DFT results

orthorhombic Sn₂AlGaFe₄ [#47] | MACE-MPA-0 (machine-learned potential) (remark: doubtful: it relaxed to a cell whose proportions differ from the given one's by over 8%; without LO-TO splitting) | top zone-centre optical mode: 279 cm^-1
tetragonal GaBa₂O₃F [#129] | r2SCAN shifted to the HSE06 gap | ordinary refractive index at 589 nm: 1.91 | RI at 589 nm (along c): 1.88
C [Fd-3m], B on C's site next to Mg on C's site | r2SCAN meta-GGA | (+1/0) charge transition level above the VBM: 0.88 eV | (0/-1) charge transition level above the VBM: 1.70 eV | (-1/-2) charge transition level above the VBM: 3.49 eV
cubic InAuHf [#216] | r2SCAN meta-GGA | frequency of the lowest Γ-point optical mode (negative values denote imaginary frequencies): 138.2 cm^-1 | lattice thermal conductivity at 300 K, averaged over x, y and z: 13.33 W m⁻¹ K⁻¹ | orientation-averaged phonon thermal conductivity at 300 K for isotopically pure material: 13.39 W m⁻¹ K⁻¹
trigonal NpMgPbO₆ [#163] | r2SCAN shifted to the HSE06 gap | long-wavelength index of refraction: 2.21 | ion-clamped dielectric constant: 4.87 | real refractive index (589 nm): 2.29 | optical anisotropy Δn in the long-wavelength limit: 0.085 | optical birefringence at 589 nm: 0.091 | Abbe no.: 19
Ti8FeNi3 [P4/mmm] | r2SCAN meta-GGA | spectral position of the reflectivity minimum: 430 nm | minimum reflectance of the dip: 50 %
triclinic C₁₈H₄F₄N₄Se₄ [#2], on the lattice of C18H4F4N4S4 | MS1 | calculated energy gap: 1.5 eV
Pt4S3Te5 [P3m1], neutral S vacancy (site 2 of 3), 36-atom cell | HSE06+D3(BJ) | electronic density of states near the Fermi level (within about 0.4 eV): 0.300 states/eV per atom